{"formula": "VZn₂O₄", "sg": "C2/m", "xc": "PBEsol", "min. optical phonon freq. at Γ (imag. as negative) [cm⁻¹]": 77.66}